r²SCAN predicts that Ca2MnIr4Si3 (P-4m2) has a principal component of the electric field gradient at the calcium site of 0.97 ×10²¹ V/m², a (V$_{xx}$ − V$_{yy}$)/V$_{zz}$ at the Ca site of 0.07, a Ca quadrupolar coupling constant C$_{Q}$ (absolute value) of 0.959 MHz, a highest Ca NQR frequency of 0.205 MHz, a principal component of the electric field gradient at the manganese site of 1.22 ×10²¹ V/m² and a (V$_{xx}$ − V$_{yy}$)/V$_{zz}$ at the Mn site of 0.00.

r²SCAN gives Re$_{2}$PuSiC (Cmcm, orthorhombic) a principal component of the electric field gradient at the carbon site of -3.42 ×10²¹ V/m² and a (V$_{xx}$ − V$_{yy}$)/V$_{zz}$ at the C site of 0.39.

r²SCAN predicts that Ga$_{3}$SrGe (I4mm, tetragonal) has a principal component of the electric field gradient at the strontium site of 0.84 ×10²¹ V/m², a (V$_{xx}$ − V$_{yy}$)/V$_{zz}$ at the Sr site of 0.00, a Sr quadrupolar coupling constant C$_{Q}$ (absolute value) of 6.21 MHz, a highest Sr NQR frequency of 1.04 MHz, a principal component of the electric field gradient at the germanium site of -1.48 ×10²¹ V/m² and a (V$_{xx}$ − V$_{yy}$)/V$_{zz}$ at the Ge site of 0.00.

r²SCAN predicts that Au$_{6}$Ag$_{2}$Sb (Cmmm, orthorhombic) has a principal component of the electric field gradient at the silver site of -2.40 ×10²¹ V/m², a (V$_{xx}$ − V$_{yy}$)/V$_{zz}$ at the Ag site of 0.75, a principal component of the electric field gradient at the antimony site of 13.7 ×10²¹ V/m², a (V$_{xx}$ − V$_{yy}$)/V$_{zz}$ at the Sb site of 0.39, a Sb quadrupolar coupling constant C$_{Q}$ (absolute value) of 180 MHz and a highest Sb NQR frequency of 52.5 MHz.

r²SCAN predicts that CaMoN3 (C2/m) has a principal component of the electric field gradient at the calcium site of 3.70 ×10²¹ V/m², a (V$_{xx}$ − V$_{yy}$)/V$_{zz}$ at the Ca site of 0.28, a Ca quadrupolar coupling constant C$_{Q}$ (absolute value) of 3.65 MHz, a highest Ca NQR frequency of 0.777 MHz, a principal component of the electric field gradient at the molybdenum site of 13.2 ×10²¹ V/m² and a (V$_{xx}$ − V$_{yy}$)/V$_{zz}$ at the Mo site of 0.59.

r2SCAN+rVV10 predicts that SnCdCs$_{2}$Se$_{4}$ (I-42m, tetragonal) has a principal component of the electric field gradient at the cesium site of 8.69 ×10²¹ V/m², a (V$_{xx}$ − V$_{yy}$)/V$_{zz}$ at the Cs site of 0.39, a Cs quadrupolar coupling constant C$_{Q}$ (absolute value) of 0.721 MHz, a highest Cs NQR frequency of 0.152 MHz, a principal component of the electric field gradient at the cadmium site of -6.05 ×10²¹ V/m² and a (V$_{xx}$ − V$_{yy}$)/V$_{zz}$ at the Cd site of 0.00.

r²SCAN gives TaCuS$_{3}$ (Pnma, orthorhombic) a principal component of the electric field gradient at the copper site of 3.25 ×10²¹ V/m², a (V$_{xx}$ − V$_{yy}$)/V$_{zz}$ at the Cu site of 0.54, a Cu quadrupolar coupling constant C$_{Q}$ (absolute value) of 17.3 MHz, a highest Cu NQR frequency of 9.06 MHz, a principal component of the electric field gradient at the tantalum site of -10.1 ×10²¹ V/m² and a (V$_{xx}$ − V$_{yy}$)/V$_{zz}$ at the Ta site of 0.40.

r2SCAN+rVV10 predicts that TlSrGeCl5 (C2/c) has a principal component of the electric field gradient at the thallium site of 7.85 ×10²¹ V/m², a (V$_{xx}$ − V$_{yy}$)/V$_{zz}$ at the Tl site of 0.68, a principal component of the electric field gradient at the strontium site of 6.04 ×10²¹ V/m², a (V$_{xx}$ − V$_{yy}$)/V$_{zz}$ at the Sr site of 0.78, a Sr quadrupolar coupling constant C$_{Q}$ (absolute value) of 44.5 MHz and a highest Sr NQR frequency of 7.05 MHz.

r²SCAN gives Fe$_{6}$TiGe (P4/mmm, tetragonal) a principal component of the electric field gradient at the titanium site of -0.55 ×10²¹ V/m², a (V$_{xx}$ − V$_{yy}$)/V$_{zz}$ at the Ti site of 0.00, a Ti quadrupolar coupling constant C$_{Q}$ (absolute value) of 3.26 MHz, a highest Ti NQR frequency of 0.698 MHz, a principal component of the electric field gradient at the germanium site of 1.28 ×10²¹ V/m² and a (V$_{xx}$ − V$_{yy}$)/V$_{zz}$ at the Ge site of 0.00.

r²SCAN gives PtMoTa$_{2}$ (P4/mmm, tetragonal) a principal component of the electric field gradient at the molybdenum site of -5.99 ×10²¹ V/m² and a (V$_{xx}$ − V$_{yy}$)/V$_{zz}$ at the Mo site of 0.00.

r²SCAN gives UAg$_{6}$F$_{12}$ (R-3, rhombohedral) a principal component of the electric field gradient at the silver site of -4.34 ×10²¹ V/m² and a (V$_{xx}$ − V$_{yy}$)/V$_{zz}$ at the Ag site of 0.88.

r²SCAN predicts that AuAg$_{2}$Ca$_{8}$ (C2/m, monoclinic) has a principal component of the electric field gradient at the silver site of 4.33 ×10²¹ V/m² and a (V$_{xx}$ − V$_{yy}$)/V$_{zz}$ at the Ag site of 0.35.